{"compound": "monoclinic K₃Ce₂TmS₆", "space_group": "C2/m", "method": "r2SCAN+rVV10", "electron mass 12° off the ab-plane normal [m0]": 1.6, "electron effective mass perpendicular to that direction [m0]": 2.1}
{"compound": "monoclinic C₁₁H₁₀N₂O₂", "space_group": "Cc", "method": "HSE06", "computed electronic band gap [eV]": 4.18}
{"compound": "monoclinic gallium oxide", "system": "C incorporated on the O sublattice neighboring H at an interstitial site (C_O–Hᵢ)", "method": "HSE06", "remark": "C_O–H_i(+5) may not be converged; the host may rearrange around C_O–H_i(+5)", "M_tot (q = +5) [μ_B]": 0}
{"compound": "Ca2GeB2O7", "space_group": "P-421m", "system": "at 600 K", "method": "r²SCAN", "median mean free path (MFP) of heat-conducting phonons [nm]": 19, "median heat-carrier speed [km/s]": 4.4, "τ_median of heat-conducting phonons [ps]": 4.4}
{"compound": "orthorhombic K₂ZnS₂", "space_group": "Ibam", "method": "r2SCAN+rVV10", "ΔH_f [eV per atom]": -1.27}
{"compound": "tetragonal CrFeNi₆", "space_group": "P4/mmm", "system": "Pt incorporated on the Ni sublattice (Pt_Ni) (next to 2 Cr, 2 Fe and 8 Ni), 1 in 24", "method": "r²SCAN", "average DOS within approximately ±0.4 eV of the Fermi level [states/eV per atom]": 0.831, "near-E_F spin polarization [%]": 11.04, "total spin magnetic moment of the cell [μ_B]": 38.37, "maximum local spin moment [μ_B]": 3.230}
{"compound": "orthorhombic SrAg₂SnSe₄", "space_group": "I222", "method": "r2SCAN+rVV10", "modulus of elasticity in shear [GPa]": 14.1, "E [GPa]": 38.0, "Poisson ratio (ν)": 0.34, "volumetric mass density [g/cm^3]": 5.79, "bulk modulus [GPa]": 37.6, "universal anisotropic index": 0.61}
{"compound": "triclinic PdTeI₂", "space_group": "P-1", "method": "r2SCAN+rVV10", "energy above the hull (EAH) [meV per atom]": 6, "atomization energy per atom [eV per atom]": 2.74, "volumetric mass density [g/cm^3]": 6.47, "formation energy with SOC [eV per atom]": -0.265}
{"compound": "tohdite (Al₅O₇(OH))", "method": "r2SCAN with spin–orbit coupling", "energy separation of the spin-split valence bands [meV]": 0.00, "CB spin splitting [meV]": 0.00}
{"compound": "monoclinic CaN", "space_group": "C2/m", "method": "r2SCAN shifted to the HSE06 gap", "computed absorption edge offset above E_g [eV]": 0.01, "photon energy at which the direct absorption coefficient reaches 10 μm⁻¹ [eV]": 1.49, "direct contribution to the absorption coefficient at 589 nm [per μm]": 22, "limiting efficiency of a 0.5-micrometre-thick solar cell based on the direct absorption spectrum [%]": 32.6}
{"compound": "tetragonal Cs₂CuH₅", "space_group": "I4mm", "method": "HSE06", "computed lowest direct bandgap [eV]": 2.33, "computed band-gap energy (incl. SOC) [eV]": 2.32}
{"compound": "inverse Heusler Mn2RuSn", "space_group": "F-43m", "method": "optPBE-vdW", "ΔH_f [eV per atom]": 0.13}